First-principles data

NiSiAsP2 (#8) / DFT-r2SCAN / ΔEf: -0.2 eV per atom
BaPt4Si4 (#87) / DFT-r2SCAN / 11 component of the elastic stiffness tensor in Voigt notation: 183 GPa / 12 component of the elastic stiffness tensor in Voigt notation: 99.6 GPa / 13 component of the elastic stiffness tensor in Voigt notation: 88.5 GPa / 33 component of the elastic stiffness tensor in Voigt notation: 296 GPa / 44 component of the elastic stiffness tensor in Voigt notation: 37.5 GPa / 66 component of the elastic stiffness tensor in Voigt notation: 59.4 GPa
Ni3OF5 (#38) / r²SCAN+U / volume per atom: 11 Å3/atom
BaAl4S7 (Pmn21), K on Ba's site, in the growth that favours it most / r²SCAN with HSE06 band edges / energy of formation for net charge +3 with the electron chemical potential at the VBM: 0.03 eV / energy of formation for net charge +2 with the electron chemical potential at the VBM: 0.80 eV / energy of formation for net charge 0 with the electron chemical potential at the VBM: 0.83 eV / energy of formation for net charge -1 with the electron chemical potential at the VBM: 1.71 eV
Cs2KBP2 (#12) / r²SCAN+rVV10 shifted to the HSE06 gap / calculated absorption edge offset above Eg: 0.15 eV / photon energy hν at the 10 per micron onset of direct absorption: 2.92 eV / direct contribution to the absorption coefficient at 589 nm: 0.00 per μm / ideal PCE at 0.5 μm absorber thickness (direct transitions only): 8.3 %
Ga4As3P (#215), p-type transport / HSE06+SOC / (S²σ/τ)_max at T = 300 K subject to abs(S) ≥ 100 μV/K: 6.4 ×10¹⁰ W/(m K² s) / (S²σ/τ)_max at T = 600 K subject to abs(S) ≥ 100 μV/K: 29 ×10¹⁰ W/(m K² s)
AgAl2Ge2As5 (C2) / DFT-r2SCAN / ΔEf: -0.2 eV per atom
UPdSb (P63/mmc) / DFT-r2SCAN / DOS(EF) (with SOC): 0.54 per eV per atom
Zn(C2NF3)2(AsF6)2 (#14) / r²SCAN+rVV10 / average Bader volume per Zn atom: 8.7 Å³ / average Bader volume per C atom: 5.6 Å³ / average Bader volume per As atom: 5.0 Å³ / average Bader volume per N atom: 16.9 Å³ / average Bader volume per F atom: 14.9 Å³
ScVPt2Sn2 (#31) / DFT-r2SCAN / B0: 123 GPa
Cd2AuGaSe4 (Cm) / DFT-HSE06 / minimum direct CB1–CB2 splitting near the CBM (HSE06, up to 5 eV): 1.59 eV
Sc3ZrO6 (#11), (30-1) face, outermost layer O, subsurface 2 O, O and 2 O / DFT-r2SCAN / work function φ: 3.2 eV
Ca2Pd3ZnSn4 (#115) / DFT-r2SCAN / principal component of the electric field gradient at the calcium site: 1.16 ×10²¹ V/m² / electric field gradient asymmetry η at the calcium nucleus: 0.28 / absolute value of the nuclear quadrupole coupling constant of calcium: 1.14 MHz / highest-frequency Ca NQR line: 0.243 MHz / principal component of the electric field gradient at the zinc site: -1.04 ×10²¹ V/m² / electric field gradient asymmetry η at the zinc nucleus: 0.00
InP (#194) / DFT-PBEsol / B0: 82 GPa [experiment: InP (zincblende, F-43m): bulk modulus = 71.1 GPa (ultrasonic)]
MgSnSb2 (#122), p-type transport / r²SCAN+SOC (remark: The undoped crystal's own electrons and holes change the coefficient by 10 μV/K or more up to 10¹⁹ per cm³ at 900 K, and the second set's often at heavier doping and lower temperature too. Those values hang on the gap, and on giving electrons and holes the same relaxation time. r2SCAN usually makes a gap too narrow. HSE06 gives these bands a gap of 0.85 eV) / thermoelectric power at 300 K and a carrier density of 1e+18 cm⁻³: 400 μV/K / thermoelectric power at 300 K and a carrier density of 1e+19 cm⁻³: 224 μV/K / thermoelectric power at 300 K and a carrier density of 1e+20 cm⁻³: 91 μV/K / thermoelectric power at 300 K and a carrier density of 1e+21 cm⁻³: 28 μV/K
La4CoIn (#12) / DFT-r2SCAN / absolute value of the nuclear quadrupole coupling constant of indium: 18.5 MHz / highest-frequency In NQR line: 3.02 MHz
MnN (#216) / DFT-r2SCAN / volume per atom: 11 Å3/atom
RbKFe2Cl8 (#12) / DFT-HSE06 / calculated Eg (direct): 3.72 eV
Rb2MnSc2Se6 (#12) / r²SCAN+SOC / Mn orbital magnetic moment (spin quantization axis along b): 0.026 Bohr magnetons
Hg3Bi4Sb2 (#2) / r²SCAN+rVV10 / ΔEf: 0.1 eV per atom
YRh2Sn (#194) / DFT-r2SCAN / abs. cross section per particle volume (small sphere in water, 400–700 nm): 20 μm²/μm³ / abs. cross section per particle volume (small sphere in water, 700–1350 nm): 5.4 μm²/μm³
MoSi2 (110) on LaRu2 (111) / r²SCAN+rVV10 / interface separation energy: 3.09 J m-2 / smallest cross-interface atomic separation: 2.33 Å / contact potential difference: 1.43 eV
LaAl2Si2 (#164), gap: HSE06, wavelength: 365, period: 100, width: 30, height: 150 / PBEsol, with independent particles / Re(ñ) of the film at 365 nm: 3.14 / k (film, λ = 365 nm): 3.23
BaCaZnBi2 (Cmc21), at 300 K / r²SCAN+rVV10 / a-axis lattice thermal conductivity: 2.0 W m⁻¹ K⁻¹ / κL,b: 1.4 W m⁻¹ K⁻¹ / LTC along the c-axis: 1.2 W m⁻¹ K⁻¹
NbSe2/1L WSi2N4 / r²SCAN+rVV10 with HSE06 band edges (remark: this method failed a lab check: a barrier's change between two contacts, against spectra) / ΦBn: 2.337 eV / ΦBp: 0.357 eV
CmTeCl (#129), at 600 K / r²SCAN+rVV10 / frequency at which the normalised accumulated lattice thermal conductivity reaches 50%: 58 cm^-1 / frequency at which the normalised accumulated lattice thermal conductivity reaches 90%: 202 cm^-1
BaWN3 (#14) / DFT-HSE06 / calculated VBM–CBM gap: 2.3 eV
Pt5Bi2 (#15) / DFT-r2SCAN / per-atom electron population of the occupied Pt(5d) states: 9.0 / occupied Pt 5d band centre relative to EF: -3.13 eV / per-atom electron population of the occupied Bi(6s) states: 1.8 / occupied Bi 6s band centre relative to EF: -11.27 eV / per-atom electron population of the occupied Bi(6p) states: 3.0 / occupied Bi 6p band centre relative to EF: -4.09 eV
Cu5Cr2O10 (P-1) / r²SCAN+U / r2SCAN+U BTE phonon MFP at 50% thermal conductivity accumulation at 300 K: 31.0 nm / four-phonon scattering fraction for heat-carrying modes at 300 K from the Boltzmann transport equation with r2SCAN+U: 18.5 %
Li3MoO3H3 (#146) / DFT-r2SCAN / ΔEf: -1.3 eV per atom
Hf5Si3/Si (111) contact, with Te segregated at the interface / r²SCAN with HSE06 band edges (remark: this method failed its lab check) / ΦBn: 0.62 eV / ΦBp: 0.50 eV
WTeO6 (#74) / r²SCAN+U / ΔEf: -1.6 eV per atom